DFT results

At the r²SCAN level, ScAl3Se6 (P-31c) shows a magnetic moment of 0.00 μB per formula unit.
At the r2SCAN+rVV10 level, Eu3In2P4 (Pnnm) shows a magnetic moment of 21.0 μB per formula unit.
According to rev-vdW-DF2, TiSCl (Pmmn) has a total magnetic moment of 0.00 μB/formula unit.
According to r²SCAN, Cs2Li3MnO4 (Ibam) has a net magnetisation of 0.00 μB per formula unit.